Computed values

fcc elemental silver
functional: r2SCAN
average DOS within approximately ±0.2 eV of the Fermi level: 0.258 states/eV per atom
average electron speed at the Fermi level: 14.71 10⁵ m/s
ħω_p (directional average): 9.343 eV
direction-averaged ρλ: 8.486 10⁻¹⁶ Ω m²
experiment: plasma energy 8.88 eV (Drude fit to reflectance)

CoFe intermetallic, thin film exposing the (110) face, ca. 10 Å thick, outermost iron exchanged for palladium
functional: r2SCAN
average DOS within approximately ±0.2 eV of the Fermi level: 0.651 states/eV per atom
near-EF spin polarization: -59.14 %
highest spin moment of any atom: 2.996 μ_B

niobium diselenide, 2D slab, bilayer, 180° twist, Se on top of Se
functional: LDA
average DOS within approximately ±0.2 eV of the Fermi level: 0.882 states/eV per atom

PtRu2 intermetallic (No. 164)
functional: LDA
average DOS within approximately ±0.2 eV of the Fermi level: 1.024 states/eV per atom
average electron speed at the Fermi level: 5.242 10⁵ m/s